DFT results

| Formula | Space group | System | Functional | Result |
|---|---|---|---|---|
| Rb4ZnGa12Sb4P6 | I-43m | temperature: 300 | Boltzmann equation in r²SCAN | κ_l,avg (300 K, phonon BTE, r2SCAN) 2.33 W/m-K; smallest principal value of the lattice thermal conductivity tensor at 300 K from the Boltzmann transport equation with r²SCAN 2.33 W/m-K; max/min LTC anisotropy at 300 K (DFT-r2SCAN + BTE) 1.00; average phonon broadening relative to mode frequency at 300 K from the BTE with the r2SCAN functional 1.54 %; fractional contribution of intermode tunnelling to κ_ph at T = 300 K from the phonon Boltzmann equation in r2SCAN 10.21 % |
| tetragonal Hg2CdZnS4 | I-42m | temperature: 300 | Boltzmann equation in r²SCAN+rVV10 | κ_l,avg (300 K, phonon BTE, r2SCAN) 1.06 W/m-K; smallest principal value of the lattice thermal conductivity tensor at 300 K from the Boltzmann transport equation with r²SCAN 0.68 W/m-K; max/min LTC anisotropy at 300 K (DFT-r2SCAN + BTE) 1.85; mean relative phonon linewidth at 300 K (dispersion-corrected r2SCAN) 4.1 %; fractional contribution of intermode tunnelling to κ_ph at T = 300 K from the phonon Boltzmann equation in r2SCAN 12.87 % |
| HgP2 | Pna21 | temperature: 300 | Boltzmann equation in r²SCAN | κ_l,avg (300 K, phonon BTE, r2SCAN) 1.94 W/m-K; smallest principal value of the lattice thermal conductivity tensor at 300 K from the Boltzmann transport equation with r²SCAN 1.31 W/m-K; max/min LTC anisotropy at 300 K (DFT-r2SCAN + BTE) 1.92; average phonon broadening relative to mode frequency at 300 K from the BTE with the r2SCAN functional 2.20 %; fractional contribution of intermode tunnelling to κ_ph at T = 300 K from the phonon Boltzmann equation in r2SCAN 3.00 % |
| tetragonal CaLa2Al2O7 | I4/mmm | temperature: 300 | Boltzmann equation in r²SCAN | κ_l,avg (300 K, phonon BTE, r2SCAN) 5.24 W/m-K; minimum over directions of the r2SCAN lattice thermal conductivity (LTC) at 300 K 3.90 W/m-K; max/min LTC anisotropy at 300 K (DFT-r2SCAN + BTE) 1.50; average phonon broadening relative to mode frequency at 300 K from the BTE with the r2SCAN functional 4.68 %; fractional contribution of intermode tunnelling to κ_ph at T = 300 K from the phonon Boltzmann equation in r2SCAN 15.10 % |
| monoclinic Tl8Cd3Zn9Te16 | P2 | temperature: 300 | Boltzmann equation in r²SCAN | κ_l,avg (300 K, phonon BTE, r2SCAN) 0.41 W/m-K; smallest principal value of the lattice thermal conductivity tensor at 300 K from the Boltzmann transport equation with r²SCAN 0.38 W/m-K; max/min LTC anisotropy at 300 K (DFT-r2SCAN + BTE) 1.14; r2SCAN average phonon linewidth-to-frequency ratio at 300 K 5.8 %; proportion of the phonon thermal conductivity due to interband tunnelling at 300 K in r2SCAN 41 % |
| trigonal SrZn2N2 | P-3m1 | temperature: 300, grain: 1 | Boltzmann equation in r²SCAN | κ_l,avg (300 K, phonon BTE, r2SCAN) 8.59 W/m-K; smallest principal value of the lattice thermal conductivity tensor at 300 K from the Boltzmann transport equation with r²SCAN 8.43 W/m-K; max/min LTC anisotropy at 300 K (DFT-r2SCAN + BTE) 1.06; average phonon broadening relative to mode frequency at 300 K from the BTE with the r2SCAN functional 3.22 %; fractional contribution of intermode tunnelling to κ_ph at T = 300 K from the phonon Boltzmann equation in r2SCAN 2.77 %; isotropically averaged lattice contribution to the thermal conductivity at 300 K for a crystallite size of 1 nm (Boltzmann equation, r2SCAN functional) 1.06 W/m-K |
| tetragonal CuHg2GaS4 | I-42m | temperature: 300 | Boltzmann equation in r²SCAN | κ_l,avg (300 K, phonon BTE, r2SCAN) 1.10 W/m-K; minimum over directions of the r2SCAN lattice thermal conductivity (LTC) at 300 K 0.66 W/m-K; κ_ph anisotropy (most conductive over least conductive direction) at T = 300 K in r2SCAN 1.98; r2SCAN average phonon linewidth-to-frequency ratio at 300 K 5.2 %; fractional contribution of intermode tunnelling to κ_ph at T = 300 K from the phonon Boltzmann equation in r2SCAN 12.95 % |
| Cs2CdSnSe4 | C2/c | temperature: 300 | Boltzmann equation in r²SCAN+rVV10 | κ_l,avg (300 K, phonon BTE, r2SCAN) 0.28 W/m-K; smallest principal value of the lattice thermal conductivity tensor at 300 K from the Boltzmann transport equation with r²SCAN 0.23 W/m-K; max/min LTC anisotropy at 300 K (DFT-r2SCAN + BTE) 1.34; mean relative phonon linewidth at 300 K (dispersion-corrected r2SCAN) 6.8 %; wave-like tunneling fraction of the lattice thermal conductivity at 300 K from r2SCAN with van der Waals corrections 47 % |